First-principles data

Calculations on the (111) surface of NbRhGe (space group F-43m) with DFT-r2SCAN (remark: may be polar) yield a surface energy of 2.17 J/m². Calculations on the (111) surface of WRuSi (space group Pnma) with DFT-r2SCAN yield a surface energy of 2.50 J/m². With DFT-r2SCAN, we obtain for the (101) face of Li2MgGeTe4 (space group I-42m, No. 121) a surface energy of 0.30 J/m². Calculations on the (102) face of HoRh4Si2 (space group Pnma, No. 62) with DFT-r2SCAN yield a surface energy of 1.89 J/m². Calculations on the (100) face of CdGa7Al7PbAs16 (space group C2, No. 5) with DFT-r2SCAN yield a surface energy of 0.76 J/m². With DFT-r2SCAN, we obtain for the (100) face of Co3Si (space group Pmmn, No. 59) (7.9 Å film) a surface energy of 1.75 J/m². With DFT-r2SCAN, we obtain for the (10-1) face of Lu2GeO5 (space group C2/c, No. 15) a surface energy of 1.06 J/m². Calculations on the (130) face of Sc6InS4 (space group Cmcm, No. 63) (terminated by a half-occupied layer of In over Sc) with DFT-r2SCAN yield a surface energy of 0.83 J/m². With DFT-r2SCAN, we obtain for the (010) face of ThMoB4 (space group Cmmm, No. 65) (terminated by Th over 2 B) a surface energy of 2.42 J/m². With DFT-r2SCAN, we obtain for the (311) face of Mg2CrO4 (space group Fd-3m, No. 227) (remark: may be polar) a surface energy of 1.61 J/m². With DFT-r2SCAN, we obtain for the (331) face of SrCaAl4 (space group F-43m, No. 216) a surface energy of 0.90 J/m². Calculations on the (10-10) face of LaScPd2Ga2 (space group P-3m1, No. 164) (15.4 Å film) with vdW-DF (remark: doubtful: it includes the strain energy of another functional's geometry) yield a surface energy of 1.31 J/m². Calculations on the (110) face of Y5IrZn4 (space group P4/mmm, No. 123) (7.4 Å film) with HSE12 (remark: doubtful: it includes the strain energy of another functional's geometry) yield a surface energy of 1.20 J/m². Calculations on the (010) face of davidlloydite (Zn3(AsO4)2·4H2O) with r2SCAN+rVV10 yield a surface energy of 0.65 J/m². With DFT-r2SCAN, we obtain for the (20-1) face of CuHgSiPS2 (space group C2/m, No. 12) (remark: perhaps lowered by a distortion) a surface energy of 0.13 J/m². With HSE03, we obtain for the (001) face of Ti8Al (space group I4/mmm, No. 139) (3.9 Å film) (remark: doubtful: it includes the strain energy of another functional's geometry) a surface energy of 1.70 J/m². With DFT-r2SCAN, we obtain for the (100) face of Ca24Ti3SnO32 (space group Pm-3m, No. 221) a surface energy of 0.75 J/m². Calculations on the (11-20) surface of Ga3AlP2Sb2 (space group P3m1) (8.2 Å film) with DFT-HSE06 (remark: doubtful: it includes the strain energy of another functional's geometry) yield a surface energy of 0.43 J/m². Calculations on the (20-1) face of Pr3Mg7In4 (space group C2/m, No. 12) with r2SCAN+rVV10 yield a surface energy of 1.05 J/m². With r2SCAN+rVV10, we obtain for the (001) face of AgHg7In32Se24 (space group P1, No. 1) a surface energy of 0.43 J/m². Calculations on the (110) face of Zr3P (space group I-4, No. 82) with DFT-r2SCAN yield a surface energy of 1.82 J/m². With DFT-HSE06, we obtain for the (100) surface of UCuBi2 (space group P4/nmm) (6.8 Å film) (remark: not the ground state; doubtful: it includes the strain energy of another functional's geometry) a surface energy of 0.57 J/m². With DFT-r2SCAN, we obtain for the (101) face of YNi5Zn7 (space group Imm2, No. 44) (no spin) a surface energy of 1.55 J/m². With r2SCAN+rVV10, we obtain for the (101) face of In8P6S3 (space group Imm2, No. 44) (remark: may be polar) a surface energy of 0.74 J/m².